Computed values

We ran r2SCAN+rVV10 on HgHf<sub>3</sub>Te<sub>6</sub> (space group #160) and found that its visible light transmittance of a film 10 nm thick is 51 %, its localized surface plasmon resonance quality factor −ε<sub>1</sub>/ε<sub>2</sub> at 633 nm is 0.25, its R(633 nm) is 52 % and its polarization-dependent reflectance difference (633 nm) is 32 points.